According to r²SCAN, MnTi2Te4 (space group C2/m) has an E above hull of 0.0 meV atom⁻¹, an energy of cohesion of 3.88 eV/atom, an electronic DOS g(EF) of 0.24 per eV per atom, an unrenormalised electronic heat capacity coefficient of 3.92 mJ/(mol K²), a theoretical density of 6.15 g/cm³ and a spin-orbit-corrected formation energy per atom of -0.779 eV/atom.
At the r²SCAN level, Ca3Pt2Au (space group Cmmm) shows an E above hull of 33 meV atom⁻¹, an energy of cohesion of 4.42 eV/atom, an electronic DOS g(EF) of 0.28 per eV per atom, an unrenormalised electronic heat capacity coefficient of 3.96 mJ/(mol K²), a theoretical density of 9.01 g/cm³ and a spin-orbit-corrected formation energy per atom of -0.863 eV/atom.
At the r²SCAN level, ordered YGa1.5Al1.5 (space group R-3m, No. 166) shows an E above hull of 58 meV atom⁻¹, an energy of cohesion of 3.94 eV/atom, an electronic DOS g(EF) of 0.31 per eV per atom, an unrenormalised electronic heat capacity coefficient of 2.88 mJ/(mol K²) and a theoretical density of 5.03 g/cm³.
At the r²SCAN level, NiAgSn6 (space group R-3) shows an E above hull of 153 meV atom⁻¹, an energy of cohesion of 3.29 eV/atom, an electronic DOS g(EF) of 0.41 per eV per atom, an unrenormalised electronic heat capacity coefficient of 7.76 mJ/(mol K²), a theoretical density of 7.54 g/cm³ and a spin-orbit-corrected formation energy per atom of 0.103 eV/atom.
At the r²SCAN level, Y2Pt7Ga12 (space group P-6) shows an E above hull of 33 meV atom⁻¹, an energy of cohesion of 4.69 eV/atom, an electronic DOS g(EF) of 0.20 per eV per atom, an unrenormalised electronic heat capacity coefficient of 9.7 mJ/(mol K²), a theoretical density of 11.14 g/cm³ and a spin-orbit-corrected formation energy per atom of -0.760 eV/atom.
According to r²SCAN, Ga2RhHf2 (space group P4/mbm, No. 127) has an E above hull of 32 meV atom⁻¹, an energy of cohesion of 5.50 eV/atom, an electronic DOS g(EF) of 0.42 per eV per atom, an unrenormalised electronic heat capacity coefficient of 5.00 mJ/(mol K²), a theoretical density of 11.63 g/cm³ and a spin-orbit-corrected formation energy per atom of -0.735 eV/atom.
According to PBEsol+DMFT, MoTiZr3C4 (space group Cm, No. 8) (remark: doubtful: differences from other cells or methods may come from unequal k-meshes, smearings or other settings) has an electronic specific heat coefficient of 9.963 mJ/(mol K²).
At the PBEsol+DMFT level, AuCo3Ca2 (space group R-3m, No. 166) shows an electronic specific heat coefficient of 101.70 mJ/(mol K²).
According to r²SCAN, Zr5AgSb3 (space group P63/mcm) has a heat capacity at constant pressure (T = 300 K) of 222.3 J/(mol K), a mass-specific heat capacity at 300 K of 0.239 kJ/(kg K) and a molar electronic heat capacity Ce of 3.6 J/(mol K).
According to PET-OMAD-S (machine-learned potential), SnHfO4 (space group P21/m, No. 11) has a lowest zone-centre optic mode frequency (negative when imaginary) of 75.36 cm⁻¹, a linear CTE α_avg (300 K) of 9.463 10⁻⁶/K, an average Grüneisen parameter at 300 K of 1.551, a CP(T = 300 K) of 115.74 J/(mol K) and a S(298.15 K) of 117.96 J/(mol K).
According to r²SCAN, Mn3B (space group I-4, No. 82) has an E above hull of 88 meV atom⁻¹, an energy of cohesion of 4.12 eV/atom, an electronic DOS g(EF) of 0.46 per eV per atom, an unrenormalised electronic heat capacity coefficient of 4.36 mJ/(mol K²) and a theoretical density of 7.14 g/cm³.
At the r2SCAN+rVV10 level, Ag3Te2S (space group Cmcm, No. 63) shows an E above hull of 53 meV atom⁻¹, an energy of cohesion of 2.96 eV/atom, an electronic DOS g(EF) of 0.29 per eV per atom, an unrenormalised electronic heat capacity coefficient of 4.08 mJ/(mol K²), a theoretical density of 6.40 g/cm³ and a spin-orbit-corrected formation energy per atom of -0.021 eV/atom.
According to PBEsol+DMFT, A15 V3Si (space group Pm-3n, No. 223) (shear strain of +0.75% between the [110] and [001] directions) has an electronic specific heat coefficient of 24.500 mJ/(mol K²). Measurements on unstrained V3Si (A15, Pm-3n) find a Sommerfeld coefficient of 58 mJ/(mol K²) (non-transforming cubic sample, normal state in 18-19 T field, low-temperature specific heat).
According to r2SCAN+rVV10, amorphous B2O3-Al2O3 (35 mol% Al2O3, balance B2O3) (remark: a learned potential made the glass) has a vibrational entropy at 300 K of 1.58 k_B per atom and a ZPVE of 117 meV atom⁻¹.
According to r2SCAN, harmonic, Ni5CoSi2 (space group P4/mmm, No. 123) has a r2SCAN ratio of the top to the bottom of the first phonon gap (1 if gapless) of 1, a ZPVE (r²SCAN) of 44.1 meV atom⁻¹, a phonon entropy at 298 K calculated with r2SCAN of 196.0 J/(mol K) and a volumetric lattice heat capacity CV/V at 298 K from r2SCAN harmonic phonons of 3.54 MJ/(m³·K).
At the r²SCAN level, ordered In0.5Al0.5N (space group Pna21, No. 33) shows a phonon entropy at 50 K of 1.8 J/(mol K), a phonon entropy at 100 K of 7.4 J/(mol K), a phonon entropy at 200 K of 20.0 J/(mol K), a phonon entropy at 298 K of 32.0 J/(mol K), a phonon entropy at 600 K of 60.2 J/(mol K) and a phonon entropy at 1000 K of 84.0 J/(mol K).
At the r²SCAN level, GaFeRu2 (space group P4/mmm, No. 123) shows an E above hull of 50 meV atom⁻¹, an energy of cohesion of 5.20 eV/atom, an electronic DOS g(EF) of 0.80 per eV per atom, an unrenormalised electronic heat capacity coefficient of 7.52 mJ/(mol K²) and a theoretical density of 10.27 g/cm³.
At the PBEsol+DMFT level, a (110) surface slab of CuTiHf (~11 Å thick) shows an electronic specific heat coefficient of 11.172 mJ/(mol K²).
According to a learned potential, harmonic, on a structure that the potential relaxed and DFT didn't, Ru4TiSi3 (space group I41/amd, No. 141) has an upper edge divided by lower edge of the lowest-frequency gap in the phonon spectrum computed with a machine-learning force field (1 without a gap) of 1, a ZPE (MLIP) of 46.6 meV atom⁻¹ and a MLIP vibrational entropy S_vib at 298 K of 187.2 J/(mol K).
According to r2SCAN+rVV10, amorphous Te47Sb30Ga23 (remark: a learned potential made the glass) has a vibrational entropy at 300 K of 5.56 k_B per atom and a ZPVE of 20.2 meV atom⁻¹.
According to r2SCAN, harmonic, at constant volume, LiTa3B8 (space group P6/mmm) (element: Li) has a CV(298 K) from r2SCAN harmonic phonons of 191 J/(mol K).
At the r²SCAN level, AuTaTi (space group P4/nmm, No. 129) shows an E above hull of 17 meV atom⁻¹, an energy of cohesion of 5.66 eV/atom, an electronic DOS g(EF) of 0.85 per eV per atom, an unrenormalised electronic heat capacity coefficient of 6.00 mJ/(mol K²), a theoretical density of 13.68 g/cm³ and a spin-orbit-corrected formation energy per atom of -0.324 eV/atom.
According to r²SCAN, VPd5Au2 (space group I4/mmm) has an E above hull of 0.0 meV atom⁻¹, an energy of cohesion of 4.20 eV/atom, an electronic DOS g(EF) of 0.54 per eV per atom, an unrenormalised electronic heat capacity coefficient of 10.16 mJ/(mol K²), a theoretical density of 13.19 g/cm³ and a spin-orbit-corrected formation energy per atom of -0.204 eV/atom.
According to r2SCAN+rVV10, amorphous HfO2-Al2O3 (molar ratio 89.5:10.5) (remark: a learned potential made the glass) has a vibrational entropy at 300 K of 2.30 k_B per atom and a ZPVE of 71.3 meV atom⁻¹.
According to PBEsol+DMFT, Al6Co6Ti (space group Immm, No. 71) ((001) in-plane biaxial strain of +2%) has an electronic specific heat coefficient of 69.11 mJ/(mol K²).
According to r²SCAN, CdCaGe (space group P-62m, No. 189) has a phonon entropy at 50 K of 14.4 J/(mol K), a phonon entropy at 100 K of 43.8 J/(mol K), a phonon entropy at 200 K of 87.3 J/(mol K), a phonon entropy at 298 K of 115.5 J/(mol K), a phonon entropy at 600 K of 166.8 J/(mol K) and a phonon entropy at 1000 K of 204.9 J/(mol K).
At the PET-MAD, harmonic, on a structure that the potential relaxed and DFT didn't level, Ru2Ti2Si (space group P-3m1, No. 164) shows an upper edge divided by lower edge of the lowest-frequency gap in the phonon spectrum computed with a machine-learning force field (1 without a gap) of 1, a ZPE (MLIP) of 43.1 meV atom⁻¹ and a MLIP vibrational entropy S_vib at 298 K of 124.5 J/(mol K).
At the PBEsol+DMFT level, ZrTiCo2 (space group P4/mmm) (P4/mmm order with 67% unlike pairs) shows an electronic specific heat coefficient of 20.896 mJ/(mol K²).
According to r2SCAN+rVV10, YSrSe2 (space group R-3m, No. 166) has an E above hull of 24 meV atom⁻¹, an energy of cohesion of 5.11 eV/atom, an electronic DOS g(EF) of 0.38 per eV per atom, an unrenormalised electronic heat capacity coefficient of 3.56 mJ/(mol K²) and a theoretical density of 5.26 g/cm³.
According to r2SCAN+rVV10, TaSnTe2 (space group P63/mmc, No. 194) has an E above hull of 110 meV atom⁻¹, an energy of cohesion of 4.43 eV/atom, an electronic DOS g(EF) of 0.47 per eV per atom, an unrenormalised electronic heat capacity coefficient of 4.40 mJ/(mol K²), a theoretical density of 8.24 g/cm³ and a spin-orbit-corrected formation energy per atom of -0.217 eV/atom.
According to a learned potential, harmonic, on a structure that the potential relaxed and DFT didn't, Ni8Co3SnP8O32 (space group P1, No. 1) has an upper edge divided by lower edge of the lowest-frequency gap in the phonon spectrum computed with a machine-learning force field (1 without a gap) of 1.05, a ZPE (MLIP) of 87.4 meV atom⁻¹ and a MLIP vibrational entropy S_vib at 298 K of 858 J/(mol K).
At the r2SCAN+U level, CrMnSr2O6 (space group Fm-3m, No. 225) shows an E above hull of 37 meV atom⁻¹, an electronic DOS g(EF) of 0.19 per eV per atom, an unrenormalised electronic heat capacity coefficient of 4.5 mJ/(mol K²) and a theoretical density of 5.68 g/cm³.